First-principles data

Li2TaNbO6 in R3 by PBEsol -> conventional cell volume (hexagonal axes) 317.0 Å³, number of formula units Z 3
InGa$_3$Sb$_4$ in P$\bar{4}$3m, #215 by r²SCAN+rVV10 -> conventional cell volume 239.6 Å³, number of atoms in the cell 8
Ta4ZnSi in P4/mcc by r²SCAN -> conventional cell volume 194.6 Å³, number of atoms in the cell 12
zinc-blende InN by PBEsol -> conventional cell volume (8 atoms) 123.3 Å³